HgPbTe₂ (space group R3m, #160), two-dimensional crystal, 2 layers by r²SCAN+D3(BJ) → cleavage energy 0.28 J/m²
MoSe₄W (space group Pmmn, #59), two-dimensional crystal, 2 layers by PET-MAD-S 1.6+D3(BJ) (machine-learned potential) → cleavage energy 0.47 J/m²
WMoO6 (space group Pm), sheet, 2 layers by rVV10 → cleavage energy 0.47 J/m²
S₃Sb₂ (space group Pnma, #62), two-dimensional crystal, 1 layer by r²SCAN+D3(BJ) (remark: doubtful: it includes the strain energy of another functional's geometry) → cleavage energy 0.48 J/m²
Bi₂MnTe₄ (space group R-3m, #166), two-dimensional crystal, 1 layer by r²SCAN+D3(BJ) → cleavage energy 0.31 J/m²
3R-MoSSe, two-dimensional crystal, 2 layers by PBE+D3(BJ) → cleavage energy 0.61 J/m²
tetragonal AgI (space group P4/nmm, #129), two-dimensional crystal, 3 layers by MACE-MPA-0+D3(BJ) (machine-learned potential) → cleavage energy 0.27 J/m²
Se₂Zr (space group P6₃/mmc, #194), two-dimensional crystal, 2 layers by PBE+D3(BJ) → cleavage energy 0.44 J/m²
Al2SeS (space group P3m1), sheet, 1 layer by MACE-MPA-0+D3(BJ) (machine-learned potential) → cleavage energy 0.17 J/m²
ScPd5I2 (space group I4/mmm), sheet, 1 layer by PBE+D3(BJ) → cleavage energy 0.62 J/m²
GePb₂S₄Sn (space group Pm, #6), two-dimensional crystal, 2 layers by rev-vdW-DF2 → cleavage energy 0.78 J/m²
Br₄MgZn (space group C2/m, #12), two-dimensional crystal, 2 layers by PET-OMAD-S+D3(BJ) (machine-learned potential) → cleavage energy 0.33 J/m²
CdCl₂ (space group R-3m, #166), two-dimensional crystal, 1 layer by SevenNet-0+D3(BJ) (machine-learned potential) → cleavage energy 0.18 J/m²
GaInSSe (space group R3m, #160), two-dimensional crystal, 2 layers by PBE+D3(BJ) → cleavage energy 0.31 J/m²
BiSbSeTe₂ (space group P2/m, #10), two-dimensional crystal, 1 layer by r²SCAN+D3(BJ) → cleavage energy 0.31 J/m²
S₄TaW (space group Pmma, #51), two-dimensional crystal, 1 layer by PBE+D3(BJ) → cleavage energy 0.57 J/m²